| Crystal | Space group | Theory | Remark | Result |
|---|---|---|---|---|
| V3PdCu | Fmm2 | DFT (PBEsol) | doubtful: it relaxed to a cell whose proportions differ from the given one's by over 8% | conventional cell volume 258.8 Å³; number of formula units Z 4 |
| NaSrIn3P4 | P-43m | PBE+D4 | - | unit cell volume 249.7 Å³; number of atoms in the cell 9 |
| CaYC4 | P4/nmm | r2SCAN meta-GGA | - | unit-cell volume (Z = 2) 176.8 Å³ |
| HgSnSe | #67 | rVV10 | - | cell volume V (Z = 4) 342.7 Å³ |
| PtSiCSn | #156 | vdW-DF2 | - | volume of the conventional unit cell 149.0 Å³; number of formula units Z 2 |
| Rb<sub>2</sub>TeI<sub>6</sub> | #225 | PBE0 | - | unit-cell volume 1650 Å³; number of formula units Z 4 |
| ScNaS<sub>2</sub> | #166 | r2SCAN meta-GGA | - | unit cell volume (hexagonal axes, Z = 3) 298.4 Å³ |
| BaCu<sub>2</sub>SiSe<sub>2</sub>Te<sub>2</sub> | #5 | PET-OMat-S (machine-learned potential) | - | unit cell volume 448.9 Å³; number of atoms in the cell 16 |
| CsBe<sub>2</sub>Br<sub>2</sub>F<sub>3</sub> | #164 | HSE06 hybrid DFT | - | cell volume (Z = 1) 213.0 Å³; volume per atom 26.63 Å³ |
| TiHfCN | #160 | DFT (PBEsol) | - | cell volume V (hexagonal axes) 129.7 Å³; number of atoms in the cell 12; volume per atom 10.81 Å³ |
| W2Mo3 | I4/mmm | EAM (force field) | - | unit cell volume 158.4 Å³; number of atoms in the cell 10 |
| MgCd<sub>2</sub>O<sub>3</sub> | #9 | DFT (PBEsol) | - | unit cell volume (Z = 4) 348.8 Å³ |
| PNO | #81 | PET-OMat-S (machine-learned potential) | - | unit cell volume (Z = 4) 156.6 Å³; volume per atom 13.05 Å³ |
| Zn(NO<sub>3</sub>)<sub>2</sub> | #146 | r2SCAN+rVV10 | - | cell volume V (hexagonal axes, 108 atoms) 1192 Å³ |
| C<sub>10</sub>H<sub>8</sub>ClN | #29 | r2SCAN+rVV10 | - | unit cell volume 804.8 Å³; number of formula units Z 4 |
| Hf3TiRu2 | Amm2 | DFT (PBEsol) | - | volume of the conventional unit cell 205.8 Å³; number of formula units Z 2 |
| Ga2Al3O8 | C2/m | DFT (PBEsol) | - | unit-cell volume (Z = 2) 254.1 Å³ |
| L12 TiNi3 | Pm-3m | r2SCAN meta-GGA | - | unit cell volume (4 atoms) 45.57 Å³ |
| Sc2ZrRu3Si3 | Amm2 | DFT (PBEsol) | - | volume of the conventional unit cell 274.5 Å³; number of atoms in the cell 18 |
| In<sub>2</sub>Al<sub>2</sub>SSe<sub>3</sub> | #156 | PBE+D3(BJ) | - | unit-cell volume (8 atoms) 205.8 Å³ |
| KNa<sub>2</sub>As | #71 | DFT (PBEsol) | - | unit cell volume 196.9 Å³; number of formula units Z 2; volume per atom 24.62 Å³ |
| Al3N2Sb | I-4m2 | HSE06 hybrid DFT | - | unit cell volume 185.9 Å³; number of formula units Z 2 |
| TaNb<sub>3</sub>B<sub>3</sub>C | #8 | DFT (PBEsol) | - | volume of the conventional unit cell 175.2 Å³; number of atoms in the cell 16 |
| Mg<sub>3</sub>Au<sub>2</sub>Cu | #65 | r2SCAN meta-GGA | - | volume of the conventional unit cell 201.4 Å³; number of formula units Z 2 |